First-principles data

PBEsol run on Ca2CoPt3 (space group R-3m) (remark: not the ground state) finished: volume of the unit cell (hexagonal axes) = 313.3 Å³, number of atoms in the cell = 18